According to r2SCAN+rVV10, NbOIBr₂ (C2, #5) has an energy above hull of 0.0 meV/atom, a cohesive energy of 4.26 eV/atom, a density of 4.75 g/cm³ and a formation energy with spin-orbit coupling of -1.447 eV/atom. According to r2SCAN+rVV10, YPSe₂S₂ (P-1, #2) has an energy above hull of 5 meV/atom, a cohesive energy of 4.35 eV/atom and a density of 3.82 g/cm³. At the r2SCAN+rVV10 level, Ca2PI (R-3m) shows an energy above hull of 0.0 meV/atom, a cohesive energy of 4.00 eV/atom, a density of 3.38 g/cm³ and a formation energy with spin-orbit coupling of -1.640 eV/atom. At the DFT (r2SCAN) level, K₂Ag₂NpS₄ (C2/m, #12) shows an energy above hull of 0.0 meV/atom, a cohesive energy of 3.88 eV/atom, a density of 4.99 g/cm³ and a formation energy with spin-orbit coupling of -1.253 eV/atom. At the r2SCAN+U level, Sr₂NbWO₆ (Fm-3m, #225) shows an energy above hull of 69 meV/atom and a density of 6.88 g/cm³. At the r2SCAN+rVV10 level, Tl₃YNp₂Se₆ (C2/m, #12) shows an energy above hull of 2 meV/atom, a cohesive energy of 4.57 eV/atom, a density of 7.72 g/cm³ and a formation energy with spin-orbit coupling of -1.374 eV/atom. At the DFT (r2SCAN) level, ThFeAsN (P4/nmm) shows an energy above hull of 0.0 meV/atom, a cohesive energy of 5.82 eV/atom, a density of 8.63 g/cm³ and a formation energy with spin-orbit coupling of -1.250 eV/atom. According to r2SCAN+rVV10, K₃Ho₂TmSe₆ (C2/m, #12) (remark: 4f levels left out) has an energy above hull of 0.0 meV/atom and a density of 5.40 g/cm³. At the r2SCAN+rVV10 level, KPbP (P6₃mc, #186) shows an energy above hull of 5 meV/atom, a cohesive energy of 2.92 eV/atom, a density of 5.02 g/cm³ and a formation energy with spin-orbit coupling of -0.374 eV/atom. According to r2SCAN+U+rVV10, NiC₄O₄·6H₂O (P2₁/c, #14) has an energy above hull of 120 meV/atom and a density of 2.06 g/cm³. According to DFT (r2SCAN), SrAlO(BO₃) (Pccn, #56) has an energy above hull of 70 meV/atom, a cohesive energy of 6.34 eV/atom and a density of 3.42 g/cm³. According to r2SCAN+rVV10, KZnPuSe3 (Cmcm) has an energy above hull of 18 meV/atom, a cohesive energy of 3.89 eV/atom, a density of 5.84 g/cm³ and a formation energy with spin-orbit coupling of -1.466 eV/atom. According to r2SCAN+rVV10, C₂₈H₂₄N₆ (P-1, #2) has an energy above hull of 180 meV/atom, a cohesive energy of 5.19 eV/atom and a density of 1.41 g/cm³. According to r2SCAN+rVV10, Tl4Ag6S5 (P31m) has an energy above hull of 70 meV/atom, a cohesive energy of 3.10 eV/atom, a density of 7.35 g/cm³ and a formation energy with spin-orbit coupling of -0.145 eV/atom. At the r2SCAN+rVV10 level, Cs₃TeSe (P-6, #174) shows an energy above hull of 0.0 meV/atom, a cohesive energy of 2.74 eV/atom, a density of 4.29 g/cm³ and a formation energy with spin-orbit coupling of -1.234 eV/atom. At the r2SCAN+rVV10 level, Na₂PbCl₆ (R-3, #148) shows an energy above hull of 21 meV/atom, a cohesive energy of 2.94 eV/atom, a density of 3.31 g/cm³ and a formation energy with spin-orbit coupling of -1.443 eV/atom. According to DFT (r2SCAN), SrMgSF₂ (P4mm, #99) has an energy above hull of 78 meV/atom, a cohesive energy of 4.85 eV/atom and a density of 3.46 g/cm³. At the r2SCAN+U level, ZnNiSiO₄ (Cmcm, #63) shows an energy above hull of 35 meV/atom and a density of 5.05 g/cm³. According to DFT (r2SCAN), Ra₅SrO₆ (C2/m, #12) has an energy above hull of 24 meV/atom, a cohesive energy of 4.76 eV/atom, a density of 8.12 g/cm³ and a formation energy with spin-orbit coupling of -2.582 eV/atom. At the r2SCAN+U+rVV10 level, Ni(OH)F (R3m) shows an energy above hull of 17 meV/atom and a density of 4.08 g/cm³. At the r2SCAN+U level, Eu₂Fe(BO₃)₂ (C2/m, #12) shows an energy above hull of 73 meV/atom and a density of 6.26 g/cm³. According to r2SCAN+rVV10, Cs₂RbBi₂ (C2/c, #15) has an energy above hull of 34 meV/atom, a cohesive energy of 2.00 eV/atom, a density of 5.20 g/cm³ and a formation energy with spin-orbit coupling of -0.543 eV/atom. At the r2SCAN+rVV10 level, Hg₂SnBr₈ (C2/m, #12) shows an energy above hull of 74 meV/atom, a cohesive energy of 2.09 eV/atom, a density of 5.33 g/cm³ and a formation energy with spin-orbit coupling of -0.557 eV/atom. At the DFT (r2SCAN) level, La₂CuPtO₆ (P2₁/c, #14) shows an energy above hull of 8 meV/atom, a cohesive energy of 5.71 eV/atom, a density of 8.33 g/cm³ and a formation energy with spin-orbit coupling of -2.269 eV/atom. At the r2SCAN+rVV10 level, C14H16ClNO2 (P21) shows an energy above hull of 193 meV/atom, a cohesive energy of 4.82 eV/atom and a density of 1.43 g/cm³. At the DFT (r2SCAN) level, SrTiO₃ (P6₃/mmc, #194) shows an energy above hull of 47 meV/atom, a cohesive energy of 6.41 eV/atom and a density of 4.94 g/cm³. Measurements on SrTiO3 (cubic perovskite, Pm-3m) find a density of 5.118 g/cm³ (ceramic, X-ray (theoretical) density from measured unit cell volume, X-ray diffraction). According to r2SCAN+rVV10, Ba₃Ge₄P₆ (P2₁/m, #11) has an energy above hull of 13 meV/atom, a cohesive energy of 4.11 eV/atom and a density of 4.51 g/cm³. At the r2SCAN+rVV10 level, AlOCl (Pmmn, #59) shows an energy above hull of 5 meV/atom, a cohesive energy of 5.33 eV/atom and a density of 2.95 g/cm³. In experiments on AlOCl (Pmmn), the density is 2.6 g/cm³ (powder, X-ray density, X-ray diffraction). According to r2SCAN+rVV10, Na2Zn3(SeO3)4·2H2O (C2/c) has an energy above hull of 7 meV/atom, a cohesive energy of 3.77 eV/atom and a density of 3.83 g/cm³. Measurements on it find a density of 3.589 g/cm³ (calculated from X-ray cell). According to r2SCAN+U+rVV10, MnGa₂I₂Cl₆ (C2/m, #12) has an energy above hull of 5 meV/atom, a density of 3.35 g/cm³ and a formation energy with spin-orbit coupling of -1.205 eV/atom. According to DFT (r2SCAN), α-ZnP2O6 (C2/c) has an energy above hull of 0.0 meV/atom, a cohesive energy of 5.03 eV/atom and a density of 3.63 g/cm³. As measured, ZnP2O6 (amorphous) has a density of 2.88 g/cm³ (melt-quenched glass). According to r2SCAN+rVV10, Ge3(BF4)F5 (P21/c) has an energy above hull of 7 meV/atom, a cohesive energy of 4.52 eV/atom and a density of 3.67 g/cm³.